NaCaAlIrO₆ in P4/n by DFT (r2SCAN) → net moment 0.00 μB/atom
Ga₂AlN₃ in Imm2, at a temperature of 600 K by DFT (r2SCAN) → lattice thermal conductivity 50 W/(m K), isotopically pure lattice thermal conductivity 52 W/(m K), lattice thermal conductivity in 100 nm grains 23 W/(m K), lattice thermal diffusivity 15 mm²/s, isochoric heat capacity 3.34 MJ/(m³ K), heat capacity weighted anharmonic linewidth percent of frequency 0.80
CsSrUCl₆ in P3̄1c by r2SCAN+U → energy of formation -2.45 eV/atom
Al₂CS in P4̄m2, Al vacancy (V(Al)), growth conditions most conducive to defect formation by r2SCAN with HSE06 band edges (remark: further charges may be stable) → formation energy with Fermi level at valence band top (charge +3) 3.17 eV, formation energy with Fermi level at valence band top (charge +2) 3.20 eV, formation energy with Fermi level at valence band top (charge +1) 3.54 eV, formation energy with Fermi level at valence band top (charge -1) 5.79 eV
MgZn₂S₃ in Cmc2₁ by DFT (r2SCAN) → mean electron mass 0.24 m_e
SrCa₄CdSe₆ in C2/m, -3.6% equibiaxial strain in (010), other strain components zero by DFT-PBEsol → calculated band gap 1.84 eV
CaCuF₆ in C2/m by r2SCAN shifted to the HSE06 gap → calculated onset above band gap 0.13 eV, onset of direct absorption at 10 per μm 2.58 eV, direct absorption at 589 nm 3.4 per μm, efficiency of an ideal solar cell 0.5 μm thick by direct absorption 17.5 %
Ag₂CuO(SeO₃) in P2₁/m by r2SCAN+rVV10 → density 6.54 g/cm³, energy above competing phases 90 meV/atom, cohesive energy 3.63 eV/atom
CaFeO(AsO₄) in P1̄ by r2SCAN+U → bulk modulus 111 GPa
CaP2O6 in Cc, F on O's site, site 4a at 0.16 0.22 0.65, in the growth that favours it most by r2SCAN with HSE06 band edges → formation energy with Fermi level at valence band top (charge +1) -2.69 eV, formation energy with Fermi level at valence band top (charge 0) 2.41 eV, formation energy with Fermi level at valence band top (charge -1) 6.18 eV
BaSnF₆(101̄0) on a Sr₃GeO(010) substrate by r2SCAN+rVV10 → work of separation 2.70 J/m², shortest distance across 2.33 Å, interface dipole 2.41 eV
SrPt2GaGe in P4/nmm by DFT (r2SCAN) → field gradient Vzz (Sr) 0.73 ×10²¹ V/m², field gradient's asymmetry (Sr) 0.00, quadrupole coupling size (Sr) 5.37 MHz, highest NQR line (Sr) 0.896 MHz, field gradient Vzz (Ga) -3.79 ×10²¹ V/m², field gradient's asymmetry (Ga) 0.00
Sc₂Ir₂Ga in Immm by DFT (r2SCAN) → permittivity at 633 nm (ε1) 3.3, permittivity at 633 nm (ε2) 12
NaCdPO₄ in Pnma, at a temperature of 300 K by DFT (r2SCAN) → frequency below which heat is carried (50%) 51 cm-1, frequency below which heat is carried (90%) 147 cm-1
CaLa₂O₄ in Cmcm by DD-r2SCANH → calculated smallest direct gap 5.037 eV
MgAgCl3 in P-31m by PBE0 (remark: doubtful: it includes the strain energy of another functional's geometry) → energy relative to the R-3 structure 17.00 meV/atom